Task: estimate the r2SCAN result for tetragonal Ag2 Cu1 S4 Sb1 in I-42m, no. 121.
Answer: volume of the conventional unit cell (16 atoms) 358.1 Å³ and volume per atom 22.38 Å³

Q: What does PBEsol give for In8Ga4Sb5P7 in C2?
A: The cell volume V is 1295 Å³ and the number of formula units Z is 2.

Q: What does r2SCAN+rVV10 give for triclinic C13H16O2 in P-1, no. 2?
A: The unit cell volume (Z = 2) is 492.3 Å³.

Task: estimate the r2SCAN result for tetragonal ordered GeS0.5Se0.25Te0.25 in P4mm, no. 99.
Answer: volume of the unit cell 183.9 Å³ and number of atoms in the cell 8

Task: estimate the r2SCAN result for orthorhombic In1 Nb1 Sn1 in Cmce, no. 64.
Answer: volume of the unit cell 1106 Å³ and number of formula units Z 16

Task: estimate the vdW-DF3-opt2 result for CsRbO in R-3m.
Answer: cell volume (hexagonal axes, Z = 6) 533.5 Å³

Task: estimate the HSE06+D3(BJ) result for hexagonal Cl1 Sc1 Se1 in P6_3mc, no. 186.
Answer: cell volume 141.9 Å³ and number of formula units Z 2

Q: What does r2SCAN give for orthorhombic B1 Mo3 in Cmcm, no. 63?
A: The cell volume is 208.2 Å³ and the number of formula units Z is 4.

Q: What does r2SCAN give for tetragonal Au1 Ca3 Cu3 Sc1 in I4/mmm, no. 139?
A: The volume of the conventional unit cell is 680.0 Å³, the number of atoms in the cell is 32 and the volume per atom is 21.25 Å³.

Q: What does PBE0-1/3 give for monoclinic ordered Ba0.5Sr0.5Nb2O6 in P2/m, no. 10?
A: The volume of the conventional unit cell (18 atoms) is 241.5 Å³ and the volume per atom is 13.42 Å³.

Task: estimate the r2SCAN result for orthorhombic Ga1 O1 P1 Zn1 in Pca2_1, no. 29.
Answer: unit cell volume 249.9 Å³ and number of formula units Z 4

Q: What does PBEsol give for InAl2Bi3 in P3m1?
A: The volume of the unit cell is 203.5 Å³ and the number of formula units Z is 1.

Task: estimate the PBEsol result for tetragonal Al1 Fe1 Mn2 in P4/mmm, no. 123.
Answer: unit cell volume (Z = 1) 46.22 Å³

Q: What does PET-OMat-S (machine-learned potential) give for YScN2 in Imma?
A: The unit cell volume is 421.7 Å³ and the number of formula units Z is 8.

Q: What does r2SCAN give for HgIn7 in Fm-3m?
A: The cell volume V (32 atoms) is 830.8 Å³.

Q: What does vdW-DF3-opt2 give for orthorhombic O8 Pd1 Re2 in Fddd, no. 70?
A: The unit cell volume (Z = 8) is 1397 Å³.

Q: What does rigid-ion Morse (force field) give for rutile-type zirconium oxide?
A: The unit-cell volume (6 atoms) is 76.75 Å³.

Q: What does HSE12s give for cubic Cr4 Ga1 Pt1 S8 in F-43m, no. 216?
A: The cell volume (Z = 4) is 1001 Å³.

Q: What does HSE06 give for triclinic Mg1 P3 Sb1 Si2 Zn1 in P1, no. 1?
A: The unit cell volume is 174.9 Å³ and the number of formula units Z is 1.

Task: estimate the r2SCAN result for rhombohedral Ba1 Cu1 In1 Sn1 in R3m, no. 160.
Answer: unit cell volume (hexagonal axes) 346.2 Å³ and number of formula units Z 3

Q: What does HSE06 give for monoclinic S4 Te3 Y4 in C2/m, no. 12?
A: The unit cell volume (22 atoms) is 607.9 Å³ and the volume per atom is 27.63 Å³.

Q: What does PBEsol give for Cu2SrSnSe4 in I-42m?
A: The unit cell volume is 386.3 Å³, the number of formula units Z is 2 and the volume per atom is 24.15 Å³.

Q: What does PBE give for trigonal ordered Sn0.375Si0.125Ge0.5 in P3m1, no. 156?
A: The unit cell volume (8 atoms) is 222.6 Å³ and the volume per atom is 27.83 Å³.

Q: What does r2SCAN give for tetragonal F1 Na2 O3 Sb1 in I4mm, no. 107?
A: The unit cell volume (14 atoms) is 181.6 Å³.

Q: What does r2SCAN give for monoclinic Ga1 La2 P1 S6 in Pc, no. 7?
A: The unit cell volume is 471.6 Å³ and the number of formula units Z is 2.

Q: What does PBEsol give for β-nickel diphosphate (remark: not the ground state)?
A: The volume of the conventional unit cell (Z = 2) is 227.6 Å³.

Task: estimate the r2SCAN+SOC result for orthorhombic Ir3 Ru1 in Cmmm, no. 65.
Answer: volume of the conventional unit cell (Z = 2) 112.2 Å³

Q: What does PBE give for BaSrCu2O4 in I4/mmm?
A: The volume of the unit cell is 233.8 Å³ and the number of formula units Z is 2.

Q: What does rMS-RPBEl give for tetragonal Ge4 La1 Sr1 in I-4m2, no. 119?
A: The unit-cell volume is 300.0 Å³, the number of atoms in the cell is 12 and the volume per atom is 25.00 Å³.

Task: estimate the MACE-MPA-0 (machine-learned potential) result for hexagonal Cl2 I1 Li1 in P6_3/mmc, no. 194.
Answer: conventional cell volume (8 atoms) 220.5 Å³

Task: estimate the r2SCAN+U result for tetragonal As8 O35 Sr1 V11 in P4, no. 75.
Answer: volume of the unit cell 744.7 Å³, number of atoms in the cell 55 and volume per atom 13.54 Å³

Q: What does PET-OMAD-S (machine-learned potential) give for KCl2 in C2/m?
A: The volume of the unit cell (12 atoms) is 372.4 Å³.